Calculated properties

compound, functional, result
P63mc GaN(11-20) on R-3m CdCN2(01-12), r²SCAN+rVV10, work of separation 0.799 J/m²; shortest distance across 2.01 Å; interface dipole 0.650 eV
Co₂MnSi(110) (Fm3̄m)/PaIr₃(110) (Pm3̄m) interface, r²SCAN+rVV10, work of separation 4.99 J/m²; shortest distance across 2.45 Å; contact potential 0.22 eV